DFT (r2SCAN) run on RbLiSO4 [P21/c] finished: Fröhlich coupling constant α for electrons = 4.60, polaron binding energy E_pol (electron) = 180 meV, e⁻ polaron eff. mass = 1.8 mₑ, Frohlich coupling strength for holes = 20.1, mean longitudinal optical phonon energy = 37 meV
DFT (r2SCAN) run on beta-dizirconium oxide phosphate finished: Fröhlich coupling constant α for electrons = 4.77, polaron binding energy E_pol (electron) = 409 meV, Frohlich coupling strength for holes = 6.08, mean longitudinal optical phonon energy = 79 meV
DFT (r2SCAN) run on K3Mo2O7Br [P63/mmc] finished: Fröhlich coupling constant α for electrons = 11.8, mean longitudinal optical phonon energy = 28 meV
DFT (r2SCAN) run on SrBiO3 [C2/m] finished: Fröhlich coupling constant α for electrons = 1.47, polaron binding energy E_pol (electron) = 57 meV, e⁻ polaron eff. mass = 0.45 mₑ, Frohlich coupling strength for holes = 2.37, binding energy of the hole polaron = 95 meV, polaron-renormalised hole mass = 1.5 mₑ